r2SCAN meta-GGA predicts that UNiAs₂ [P4/nmm, No. 129] has a density of 10.1 g cm⁻³.
r2SCAN+rVV10 gives Mg2ZnTeSe2 [Imm2] a density of 4.11 g cm⁻³, an E_compound − E_competing phases of 53 meV/atom and an E_coh of 3.31 eV atom⁻¹.
r2SCAN meta-GGA predicts that La₄YTi₄N₁₀ [C2/m, No. 12] has a density of 5.77 g cm⁻³, an E_compound − E_competing phases of 347 meV/atom, an E_coh of 5.95 eV atom⁻¹ and a DOS at E_F of 0.23 per eV per atom.
r2SCAN meta-GGA predicts that KSbB2O6 [Cc] has a density of 3.75 g cm⁻³, an E_compound − E_competing phases of -7 meV/atom and an E_coh of 5.50 eV atom⁻¹.
DFT (PBEsol) predicts that MgHg₃SeTe₃ [R3m, No. 160] has a density of 6.942 g cm⁻³, a mean nearest-neighbor separation of 2.751 Å, a unit cell dimension a of 4.527 Å, a unit-cell parameter c of 43.99 Å and an average distance from the Hg site to its 4 nearest neighbors of 2.790 Å.
r2SCAN meta-GGA gives Hf₄O₅N₂ [I4cm, No. 108] a density of 10.41 g cm⁻³, an E_compound − E_competing phases of 112 meV/atom and an E_coh of 7.57 eV atom⁻¹.
r2SCAN+rVV10 predicts that MoSe₃ [Pnma, No. 62] has a density of 5.233 g cm⁻³, a mean nearest-neighbor separation of 2.334 Å, a unit cell dimension a of 13.83 Å, a b of 4.712 Å, a unit-cell parameter c of 6.484 Å and a mean first-shell distance at the Se site of 2.408 Å.
r2SCAN meta-GGA predicts that AgCu7F12 [Im-3] has a density of 5.61 g cm⁻³.
DFT (PBEsol) gives Zn3Cd5Hg2Se2Te8 [Pm] a density of 6.283 g cm⁻³, a mean nearest-neighbor separation of 2.669 Å, a unit cell dimension a of 7.697 Å, a b of 4.437 Å, a unit-cell parameter c of 18.28 Å and a β (conventional cell) of 98.23 °.
r2SCAN meta-GGA gives Mn₃Co₄Ge [P4/mmm, No. 123] a density of 8.56 g cm⁻³, an E_compound − E_competing phases of 35 meV/atom, an E_coh of 4.24 eV atom⁻¹ and a DOS at E_F of 0.50 per eV per atom.
r2SCAN+rVV10 gives non-crystalline S₀.₈₁Sb₀.₁₉ (remark: a learned potential made the glass) a density of 2.99 g cm⁻³.
r2SCAN+rVV10 predicts that non-crystalline Ti₀.₅₆Ta₀.₄₄O₂.₂₂ (remark: a learned potential made the glass) has a density of 5.90 g cm⁻³.
r2SCAN meta-GGA predicts that Mg₄Zn₂STe₅ [P3m1, No. 156] has a density of 5.160 g cm⁻³, a mean nearest-neighbor separation of 2.837 Å, a unit cell dimension a of 4.080 Å, a unit-cell parameter c of 20.04 Å and an average distance from the Zn site to its 6 nearest neighbors of 2.834 Å.
r2SCAN meta-GGA gives PbGe5O12 [P-31m] a density of 7.08 g cm⁻³, an E_compound − E_competing phases of 64 meV/atom and an E_coh of 4.75 eV atom⁻¹.
r2SCAN meta-GGA predicts that stillwellite-type LaSiBO₅ [P3₁21, No. 152] has a density of 4.67 g cm⁻³.
r2SCAN meta-GGA gives Zn₅S₃TeSe [P1, No. 1] a density of 4.799 g cm⁻³, a mean nearest-neighbor separation of 2.380 Å, a unit cell dimension a of 5.587 Å, a b of 6.837 Å, a unit-cell parameter c of 6.844 Å and an average bond length from Se to its 4 closest atoms of 2.457 Å.
r2SCAN meta-GGA predicts that Re6GaAs13 [R3m] has a density of 10.67 g cm⁻³, an E_compound − E_competing phases of -8 meV/atom and an E_coh of 4.42 eV atom⁻¹.
r2SCAN meta-GGA gives CaGeO₃ garnet a density of 4.41 g cm⁻³, an E_compound − E_competing phases of -9 meV/atom and an E_coh of 5.43 eV atom⁻¹. In the lab, it shows a density of 4.44 g/cm³ (garnet).
r2SCAN+rVV10 predicts that Na₇AgTe₄ [P4̄3m, No. 215] has a density of 3.57 g cm⁻³, an E_compound − E_competing phases of 34 meV/atom and an E_coh of 2.71 eV atom⁻¹.
r2SCAN meta-GGA predicts that K₂RuO₄ [Pnma, No. 62] has a density of 3.22 g cm⁻³.
r2SCAN meta-GGA predicts that Sr₂MgPt₃Sb₄ [P4̄m2, No. 115] has a density of 8.77 g cm⁻³.
r2SCAN meta-GGA predicts that ZnGaN2 [P3m1] has a density of 5.54 g cm⁻³, an E_compound − E_competing phases of 40 meV/atom, an E_coh of 3.77 eV atom⁻¹ and a DOS at E_F of 0.05 per eV per atom.
r2SCAN+rVV10 predicts that NaBiS2 [C2/c] has a density of 5.29 g cm⁻³, an E_compound − E_competing phases of 7 meV/atom and an E_coh of 3.34 eV atom⁻¹.
r2SCAN meta-GGA predicts that BaAuScSe₂S [Cmcm, No. 63] has a density of 6.48 g cm⁻³.